crystal; space group; theory; result
rhombohedral Al4C3; R-3m, no. 166; PBE+D3; "unit cell volume (hexagonal axes, 21 atoms) 239.1 Å³; volume per atom 11.38 Å³"
CoPt2Ni9; P4/mmm; EAM (force field); "unit cell volume 135.2 Å³; number of atoms in the cell 12"
BSe; P63/mmc, no. 194; r²SCAN+rVV10; "unit cell volume 53.27 Å³; number of atoms in the cell 4; volume per atom 13.32 Å³"
ThZr2Sn; Cmcm, no. 63; r2SCAN meta-GGA; unit cell volume (Z = 4) 429.3 Å³
HgCdSTe; R3m, no. 160; revTPSS; unit cell volume (hexagonal axes, 12 atoms) 368.6 Å³
MgPb2Zn3Se6; P31m, no. 157; PET-OMat-S+D3(BJ) (machine-learned potential); "unit cell volume 333.4 Å³; number of formula units Z 1"
Fe3GaAl2; C2/m, no. 12; r2SCAN meta-GGA; "unit cell volume 153.4 Å³; number of atoms in the cell 12"
Ru2PtNi; C2/m; DFT (PBE); "unit cell volume 108.8 Å³; number of formula units Z 2"
TiTaFe2; P4/mmm, no. 123; r2SCAN meta-GGA; "unit cell volume (4 atoms) 55.16 Å³; volume per atom 13.79 Å³"
KEuGeS4; P21; r²SCAN+D3; unit cell volume (14 atoms) 357.7 Å³
Y2PtAg; Amm2, no. 38; HSE06 hybrid DFT; unit cell volume (Z = 2) 187.1 Å³
TiTa3Co8; P3m1, no. 156; DFT-LDA; "unit cell volume 141.3 Å³; number of formula units Z 1"
Ga3PAs2; Imm2, no. 44; DFT-LDA; "unit cell volume 256.0 Å³; number of atoms in the cell 12"
HfGeTiSiO8; I-4m2; DFT (PBEsol); "unit cell volume 261.8 Å³; number of formula units Z 2; volume per atom 10.91 Å³"
AgAu2Zn; P4/mmm, no. 123; r2SCAN meta-GGA; unit cell volume (Z = 1) 66.00 Å³
Cu3Ir; P63/mmc, no. 194; r2SCAN meta-GGA; "unit cell volume 98.42 Å³; number of formula units Z 2"
Cs2BaI4; Cc, no. 9; r²SCAN+rVV10; "unit cell volume 1311 Å³; number of formula units Z 4"
Hf3ZrTi2N6; P-6m2, no. 187; MS-PBEl; "unit cell volume (12 atoms) 132.2 Å³; volume per atom 11.02 Å³"
KCu4As2; R-3m, no. 166; r2SCAN meta-GGA; "unit cell volume (hexagonal axes) 374.4 Å³; number of formula units Z 3"
CdInI3; C2/m, no. 12; r²SCAN+rVV10; unit cell volume (Z = 4) 801.8 Å³
3C-SiC; F-43m, no. 216; CHGNet 0.3.0 (machine-learned potential); "unit cell volume (Z = 4) 83.90 Å³; volume per atom 10.49 Å³"
Ag2SiTe3; Imm2; DFT (PBEsol); "unit cell volume 353.7 Å³; number of formula units Z 2; volume per atom 29.48 Å³"
Mg4Ni6Ge2AsO16; R3m, no. 160; r²SCAN+U; "unit cell volume (hexagonal axes) 870.9 Å³; number of atoms in the cell 87"
SmBCO (Ba2SmCu3O7); -; MACE-MPA-0 (machine-learned potential); unit cell volume (13 atoms) 181.6 Å³
TiSi; R-3m; r2SCAN meta-GGA; "unit cell volume (hexagonal axes) 89.67 Å³; number of atoms in the cell 6"
Y2CrZnAs2O2; P-4m2; r2SCAN meta-GGA; "unit cell volume 137.8 Å³; number of atoms in the cell 8"
GdYBiSc3O6(O2)3; P1; r2SCAN meta-GGA; unit cell volume (18 atoms) 218.5 Å³
Mn11Ge8; Pnma, no. 62; r2SCAN meta-GGA; "unit cell volume 1072 Å³; number of atoms in the cell 76; volume per atom 14.10 Å³"
Ni3Zn5; Cmmm, no. 65; r2SCAN meta-GGA; "unit cell volume 193.4 Å³; number of formula units Z 2; volume per atom 12.09 Å³"
TaNbSn; I4mm; r2SCAN meta-GGA; unit cell volume (6 atoms) 114.3 Å³
HfZrO4; C2/m, no. 12; MACE-MPA-0 (machine-learned potential); "unit cell volume 267.9 Å³; number of atoms in the cell 24"
Li3Ru3PdO8; R-3m, no. 166; r2SCAN meta-GGA; "unit cell volume (hexagonal axes) 452.8 Å³; number of formula units Z 3"